First-principles data

Formula; Symmetry; Functional; Linear specific heat coefficient [mJ/(mol K²)]
PdCaH2; P4/mmm, tetragonal; PBEsol with the coupling to phonons; 3.32
Sn2Ru; I4/mcm, tetragonal; PBEsol with the coupling to phonons; 6.55